Computed values

formula & symmetry & theory & D(E) averaged from about 0.2 eV below to about 0.2 eV above E$_{F}$ [states/eV per atom] \\
\hline
AlIn$_{2}$PdRh$_{2}$Zr$_{3}$ & Amm2 & DFT-r2SCAN & 0.488 \\